DFT results

[r2SCAN meta-GGA] LaAuSb₂ [P4/nmm]: formation energy from the elements = -0.86 eV/atom
[r²SCAN+rVV10] BaIn2Sn2As2 [R-3m]: formation energy from the elements = -0.55 eV/atom
[HSE06+D3(BJ)] C₅₀H₄₈N₆S₂ [P1̄] (remark: doubtful: it includes the strain energy of another functional's geometry): formation energy from the elements = 0.02 eV/atom
[r2SCAN meta-GGA] Cu₂S₂O₇ [C2/c]: formation energy from the elements = -1.02 eV/atom
[r²SCAN+rVV10] C₂₃H₃₄O₃ [P1]: formation energy from the elements = -0.20 eV/atom
[RPA@r²SCAN] NbRh [Cmmm]: formation energy from the elements = -0.41 eV/atom
[HSE06 hybrid DFT] MnCoPt2Ni2 [P2/m] (remark: doubtful: it includes the strain energy of another functional's geometry): formation energy from the elements = -0.40 eV/atom
[r2SCAN meta-GGA] Ca₂Cu₆P₅ [I4/mmm]: formation energy from the elements = -0.55 eV/atom
[r2SCAN meta-GGA] Fe₄Pd₃Pt [P4/mmm]: formation energy from the elements = -0.18 eV/atom
[r2SCAN meta-GGA] Ba₂YZn₆ [P6/mmm]: formation energy from the elements = -0.20 eV/atom
[r²SCAN+rVV10] NaB6C6N12H30I [R-3]: formation energy from the elements = -0.28 eV/atom
[r2SCAN meta-GGA] RhSn₇W₈O₃₂ [C2]: formation energy from the elements = -1.95 eV/atom
[HSE06 hybrid DFT] BaRh₃Cd₂ [P6/mmm] (remark: doubtful: it includes the strain energy of another functional's geometry): formation energy from the elements = -0.18 eV/atom
[DFT (PBEsol)] CaCoAuSi2 [I-4m2]: formation energy from the elements = -0.51 eV/atom
[r2SCAN meta-GGA] LaAu₂Zn [Cmcm]: formation energy from the elements = -0.69 eV/atom
[r²SCAN+U] beryllium chromate [I4̄]: formation energy from the elements = -2.04 eV/atom